Simulation summary

Formula, Space group, Method, Result
trigonal CaF6Zn2, #162, r2SCAN meta-GGA, formation energy relative to the convex hull 17 meV per atom; cohesive energy per atom 4.27 eV/atom; calculated density 4.06 g/cc
Mg2VO4, I41/amd, r2SCAN+U shifted to the HSE06 gap, computed E_onset − E_g 0.20 eV; direct absorption onset at α = 10 μm⁻¹ 5.51 eV; α_direct at λ = 589 nm 0.00 per μm; theoretical maximum power conversion efficiency of a 0.5 μm thick solar cell from direct absorption 8.5 %
CsSn5Cl11, C2/m, r2SCAN+rVV10, Cs-site V_zz -6.53 ×10²¹ V/m²; η of the EFG at Cs 0.87; magnitude of the Cs quadrupole coupling constant 0.542 MHz; max. NQR freq. (Cs) 0.107 MHz
triclinic C3H7O2N, #2, r2SCAN+rVV10, nearest-neighbour H–N distance 1.01 Å; nearest-neighbour C–H distance 1.09 Å; nearest-neighbour C–O distance 1.24 Å